First-principles data

Crystal & Space group & Functional & Result \\
\hline
BaAu2GaGe & P4/nmm & r2SCAN & unit cell volume (Z = 2) 226.7 Å³ \\
Rb₂SiS₃ & C2/m, #12 & r²SCAN+rVV10 & unit cell volume 696.7 Å³; number of formula units Z 4 \\
CaAu₄Si & Cmcm, #63 & r2SCAN & unit cell volume (24 atoms) 458.6 Å³ \\
HfZr2Sn3N8 & C2/m & PET-OMat-S (machine-learned potential) & unit cell volume 383.2 Å³; number of atoms in the cell 28; volume per atom 13.68 Å³ \\
BaSrTiF₆ & P2₁, #4 & r²SCAN+U & unit cell volume 292.9 Å³; number of formula units Z 2 \\
Lu6Fe7Cu16 & Fm-3m & PBE & unit cell volume (116 atoms) 1730 Å³; volume per atom 14.91 Å³ \\
PbMgBr₄ & I4₁/a, #88 & r²SCAN+rVV10 & unit cell volume (24 atoms) 726.7 Å³ \\
Pt₃Al & P4/mbm, #127 & r2SCAN & unit cell volume 236.0 Å³; number of formula units Z 4; volume per atom 14.75 Å³ \\
Ta₅W & P1̄, #2 & EAM (force field) & unit cell volume (6 atoms) 105.5 Å³; volume per atom 17.58 Å³ \\
PbSrZrSnO6 & P4/mmm & SevenNet-0 (machine-learned potential) & unit cell volume 288.1 Å³; number of atoms in the cell 20 \\
CaAg₃Zn₂ & P6₃/mmc, #194 & r2SCAN & unit cell volume 229.4 Å³; number of atoms in the cell 12 \\
MnIrGe & Pnma, #62 & PBE & unit cell volume (12 atoms) 180.8 Å³; volume per atom 15.07 Å³ \\
Rh & P6₃/mmc, #194 & r2SCAN & unit cell volume 82.38 Å³; number of atoms in the cell 6; volume per atom 13.73 Å³ \\
Cu₂Hg₄Al₂Te₃Se₅ & Pm, #6 & r2SCAN & unit cell volume 439.1 Å³; number of formula units Z 1; volume per atom 27.44 Å³ \\
HgCd₂S₂Te & P3m1, #156 & PBEsol & unit cell volume (Z = 2) 333.6 Å³ \\
As2TeSe2 & P21/c & r2SCAN & unit cell volume 593.0 Å³; number of formula units Z 4 \\
SnTiPtSe₆ & P3̄1m, #162 & r²SCAN+D3(BJ) & unit cell volume (Z = 2) 422.4 Å³ \\
ordered Ca₀.₅Sr₀.₅TiO₃ & Amm2, #38 & PBE & unit cell volume (20 atoms) 238.9 Å³; volume per atom 11.94 Å³ \\
RaSr2O3 & P-3m1 & r2SCAN & unit cell volume 114.8 Å³; number of atoms in the cell 6; volume per atom 19.13 Å³ \\
HfTi₂Si₃C₆ & P31m, #157 & PBE & unit cell volume 147.0 Å³; number of atoms in the cell 12; volume per atom 12.25 Å³ \\
CaGa2P2 & R-3m & PBE & unit cell volume (hexagonal axes, Z = 3) 321.9 Å³ \\
Au₃Ag₂Zn₂ & C2/m, #12 & r2SCAN & unit cell volume 230.8 Å³; number of atoms in the cell 14; volume per atom 16.48 Å³ \\
La2AsSb & P4/mmm & PET-OMat-S (machine-learned potential) & unit cell volume 130.0 Å³; number of formula units Z 1 \\
TiNi₃Zn₂ & P4/mmm, #123 & r2SCAN & unit cell volume 72.60 Å³; number of atoms in the cell 6 \\